DFT results

Task: estimate the rev-vdW-DF2 result for baddeleyite-type NbON (space group P21/c).
Answer: conventional cell volume 128.8 Å³ and number of formula units Z 4

Q: What does r²SCAN give for tetragonal Pb2 S1 Se1 (space group P4/mmm)?
A: The conventional cell volume is 112.5 Å³ and the number of formula units Z is 1.

Task: estimate the r²SCAN result for orthorhombic C3 Ta1 Ti2 (space group Pnma).
Answer: conventional cell volume 251.8 Å³, number of formula units Z 4 and volume per atom 10.49 Å³

Task: estimate the r²SCAN result for marcasite-type RuP$_{2}$ (space group Pnnm).
Answer: conventional cell volume (Z = 2) 87.32 Å³ and volume per atom 14.55 Å³

Q: What does GGA-PBEsol give for Ta5Au (space group P2/m)?
A: The conventional cell volume (Z = 1) is 104.6 Å³.

Task: estimate the r²SCAN result for Ag2ZnGeS4 (space group Pc).
Answer: conventional cell volume (Z = 2) 344.6 Å³ and volume per atom 21.54 Å³

Q: What does SevenNet-0 (machine-learned potential) give for TiCrN2 (space group P4/mmm)?
A: The conventional cell volume is 37.34 Å³ and the number of formula units Z is 1.

Q: What does PET-OMAD-S (machine-learned potential) give for hexagonal Bi2 Zn1 Zr6 (space group P$\bar{6}$2m)?
A: The conventional cell volume (Z = 1) is 198.5 Å³.